Simulation summary

r²SCAN predicts that Ni14PtCu [Amm2] has an average Bader charge of Ni of 0.04 e, an average Bader charge of Pt of -0.70 e and an average Bader charge of Cu of 0.14 e.
r²SCAN gives barium palladium sulfide (Ba₆Pd₂S) [P2₁/c, No. 14] an average Bader charge of Ba of 0.88 e, an average Bader charge of Pd of -1.88 e and an average Bader charge of S of -1.52 e.
r2SCAN+rVV10 predicts that C9H10EuNO12 [P-1] has an average Bader charge of N of -1.34 e, an average Bader charge of H of 0.59 e, an average Bader charge of Eu of 2.23 e, an average Bader charge of C of 0.92 e and an average Bader charge of O of -1.26 e.
r²SCAN gives TbZnSn2 [P4/nmm] an average Bader charge of Tb of 1.42 e, an average Bader charge of Zn of -0.18 e and an average Bader charge of Sn of -0.62 e.
r²SCAN predicts that vanadium manganese germanide (V₅Mn₆Ge) [Cmmm, No. 65] has an average Bader charge of V of 0.59 e, an average Bader charge of Mn of -0.34 e and an average Bader charge of Ge of -0.89 e.
r²SCAN predicts that Pd9Cu2Ag [P4/mmm] has an average Bader charge of Pd of -0.09 e, an average Bader charge of Cu of 0.32 e and an average Bader charge of Ag of 0.16 e.
r²SCAN predicts that rubidium strontium uranium oxide (Rb₄SrU₃O₁₂) [Im3̄m, No. 229] has an average Bader charge of Rb of 0.85 e, an average Bader charge of Sr of 1.65 e, an average Bader charge of U of 2.98 e and an average Bader charge of O of -1.17 e.
r²SCAN gives intermetallic Ca₂Pd₅InAl₂ [P4/mbm, No. 127] an average Bader charge of Ca of 1.39 e, an average Bader charge of Pd of -1.31 e, an average Bader charge of In of 0.43 e and an average Bader charge of Al of 1.66 e.
r2SCAN+rVV10 predicts that strontium gold antimonide (Sr₂AuSb₂) [C2/m, No. 12] has an average Bader charge of Sr of 1.42 e, an average Bader charge of Au of -0.93 e and an average Bader charge of Sb of -0.95 e.
r²SCAN predicts that intermetallic Mg₇Au₂Sn [I4/mmm, No. 139] has an average Bader charge of Mg of 1.46 e, an average Bader charge of Au of -3.58 e and an average Bader charge of Sn of -3.08 e.
r2SCAN+rVV10 predicts that C₁₅H₁₂N₄S [P1̄, No. 2] has an average Bader charge of C of 0.27 e, an average Bader charge of H of 0.10 e, an average Bader charge of N of -1.30 e and an average Bader charge of S of 0.04 e.
r²SCAN predicts that francium manganese selenide (FrMn₅Se₈) [C2/m, No. 12] has an average Bader charge of Fr of 0.81 e, an average Bader charge of Mn of 1.19 e and an average Bader charge of Se of -0.84 e.
r2SCAN+rVV10 predicts that Ca2SbBr [C2/c] has an average Bader charge of Ca of 1.45 e, an average Bader charge of Sb of -2.00 e and an average Bader charge of Br of -0.91 e.
r²SCAN gives intermetallic YMg₃Ni₈ [R3m, No. 160] an average Bader charge of Y of 1.53 e, an average Bader charge of Mg of 1.58 e and an average Bader charge of Ni of -0.78 e.
r2SCAN+rVV10 gives CoVTe4 [Pmn21] an average Bader charge of Co of 0.09 e, an average Bader charge of V of 1.13 e and an average Bader charge of Te of -0.30 e.
r²SCAN gives intermetallic LiHoPtSn [F4̄3m, No. 216] an average Bader charge of Li of 0.85 e, an average Bader charge of Ho of 1.49 e, an average Bader charge of Pt of -1.93 e and an average Bader charge of Sn of -0.42 e.
r²SCAN predicts that barium nickel nitride (BaNi₂N₄) [Cmmm, No. 65] has an average Bader charge of Ba of 1.49 e, an average Bader charge of Ni of 0.34 e and an average Bader charge of N of -0.54 e.
r²SCAN gives BaSn₂IF₅ [Pmma, No. 51] an average Bader charge of Ba of 1.73 e, an average Bader charge of Sn of 1.51 e, an average Bader charge of I of -0.67 e and an average Bader charge of F of -0.81 e.
r²SCAN gives intermetallic La₄NiIr₃ [Pmm2, No. 25] an average Bader charge of La of 1.36 e, an average Bader charge of Ni of -0.87 e and an average Bader charge of Ir of -1.53 e.
r²SCAN predicts that double perovskite Ba₂MgUO₆ has an average Bader charge of Ba of 1.59 e, an average Bader charge of Mg of 1.76 e, an average Bader charge of U of 2.89 e and an average Bader charge of O of -1.31 e.
r²SCAN predicts that thulium indium sulfide (Tm₃InS₆) [Pnnm, No. 58] has an average Bader charge of Tm of 1.98 e, an average Bader charge of In of 1.44 e and an average Bader charge of S of -1.23 e.
r²SCAN gives intermetallic LiSr₄Tl₃ [R3̄m, No. 166] an average Bader charge of Li of 0.82 e, an average Bader charge of Sr of 1.25 e and an average Bader charge of Tl of -1.94 e.
r2SCAN+rVV10 predicts that cesium indium chloride (Cs₅InCl₆) [C2/m, No. 12] has an average Bader charge of Cs of 0.85 e, an average Bader charge of In of 0.78 e and an average Bader charge of Cl of -0.84 e.
r²SCAN predicts that CaLaPd₂Pt₆B₂ [P6/mmm, No. 191] has an average Bader charge of Ca of 1.46 e, an average Bader charge of La of 1.74 e, an average Bader charge of Pd of -0.29 e, an average Bader charge of Pt of -0.56 e and an average Bader charge of B of 0.37 e.